Computed values

| Compound | Space group | Functional | R2SCAN gap without the coupling [eV] | measured |
|---|---|---|---|---|
| HgS | Pm-3n | r2SCAN | 0.13 | HgS (phase not stated): band gap 2.0 eV (pigment vermilion) |
| NaBi2PaS6 | R3 | r2SCAN | 1.76 | - |